Simulation summary

[r2SCAN meta-GGA] AlAu (space group P2_1/m): C11 = 210 GPa, C12 = 113 GPa, C13 = 92.1 GPa, C22 = 113 GPa, C23 = 101 GPa, C33 = 191 GPa
[r2SCAN meta-GGA] VRhAl2 (space group P4/mmm): absorption cross section per unit volume of a small sphere in water from 400 to 700 nm = 14 μm²/μm³, absorption cross section per unit volume of a small sphere in water from 700 to 1350 nm = 3.2 μm²/μm³
[r2SCAN+rVV10] Be2CuBS4 (space group Pmn2_1): BTE-calculated LTC along the a axis at 300 K using r2SCAN = 18.50 W/(m K), lattice thermal cond. κ_latt ∥ b (T = 300 K, r2SCAN, Boltzmann eq.) = 17.40 W/(m K), c-axis phonon thermal conductivity κph at T = 300 K (Boltzmann transport equation, r²SCAN meta-GGA) = 21.14 W/(m K), Λ50 at 300 K (phonon BTE, r2SCAN) = 312.7 nm, average lattice thermal conductivity κL at 300 K without isotope scattering (Boltzmann transport equation, r2SCAN) = 19.32 W/(m K), four-phonon scattering rate of heat-carrying phonons normalized to their total rate at 300 K (Boltzmann equation, r2SCAN functional) = 5.5 %
[r2SCAN meta-GGA] Zr4AgIn5 (space group P4/mmm): L* (CIELAB colour) = 76, colour parameter a* = 1, yellowness (b*) = -1, CIELAB chroma C* = 2
[r2SCAN with HSE06 band edges] H-type La2Si2O7, arsenic-for-silicon substitution, 2i, frac. coords. 0.16 0.81 0.09, growth conditions minimizing the defect's E_form: E_form at the VBM (q = +1) = -2.54 eV, E_form at the VBM (q = 0) = 1.90 eV, E_form at the VBM (q = -1) = 4.88 eV, E_form at the VBM (q = -2) = 10.59 eV, E_form at the VBM (q = -3) = 15.21 eV
[r2SCAN+rVV10] Au3Rb8OBr3 (space group R-3m): first-neighbor distance r(Rb–O) = 2.77 Å, first-neighbor distance r(Rb–Br) = 3.37 Å, first-neighbor distance r(Rb–Au) = 3.40 Å
[r2SCAN + SOC] C6H12MgO14P2 (space group P-1), holes (remark: The holes are so heavy that they may hop rather than move in bands, which the calculation assumes): Seebeck coefficient at 300 K and a carrier concentration of 1e+18 cm⁻³ = 719 uV/K, Seebeck coefficient at 300 K and a carrier concentration of 1e+19 cm⁻³ = 520 uV/K, Seebeck coefficient at 300 K and a carrier concentration of 1e+20 cm⁻³ = 323 uV/K, Seebeck coefficient at 300 K and a carrier concentration of 1e+21 cm⁻³ = 138 uV/K
[HSE06 hybrid DFT] CaSr2O3 (space group P-3m1): computed minimum direct band gap = 5.072 eV, directionally averaged hole effective mass (harmonic mean) = 0.839 m_0